r²SCAN+rVV10 gives Ti3Pb2O8 (C2/m, No. 12) an elastic constant (C11) of 90.5 GPa, an elastic constant (C12) of 59.9 GPa, an elastic constant (C13) of 64.8 GPa, an elastic constant (C22) of 231 GPa, an elastic constant (C23) of 96.6 GPa and an elastic constant (C33) of 206 GPa.
r²SCAN predicts that YP3O9 (yttrium metaphosphate) (P2_1/m, No. 11) has an elastic constant (C44) of 28.4 GPa, an elastic constant (C55) of 16.2 GPa, an elastic constant (C66) of 13.5 GPa, an elastic constant (C15) of 12.6 GPa, an elastic constant (C25) of -0.4 GPa and an elastic constant (C35) of 3.7 GPa.
r²SCAN gives BaLi2Si (Pmmn, No. 59) an elastic constant (C44) of 18.5 GPa, an elastic constant (C55) of 12.7 GPa and an elastic constant (C66) of 22.9 GPa.
r²SCAN predicts that SrNi2As2 (I4/mmm) has an elastic constant (C11) of 164 GPa, an elastic constant (C12) of 31.3 GPa, an elastic constant (C13) of 53.1 GPa, an elastic constant (C33) of 59.0 GPa, an elastic constant (C44) of 38.6 GPa and an elastic constant (C66) of 26.5 GPa.
r²SCAN gives In2ScLa2 (C2/m, No. 12) an elastic constant (C46) of -2.6 GPa.
r²SCAN predicts that Sn4Co8Y3 (P6_3mc, No. 186) has an elastic constant (C11) of 182 GPa, an elastic constant (C12) of 90.2 GPa, an elastic constant (C13) of 65.4 GPa, an elastic constant (C33) of 195 GPa and an elastic constant (C44) of 43.3 GPa.
r²SCAN predicts that ThTi2O6 (thorium titanate) (C2/c, No. 15) has an elastic constant (C46) of -4.8 GPa.
r²SCAN predicts that Hf3O3N2 (Cm) has an elastic constant (C46) of -0.4 GPa.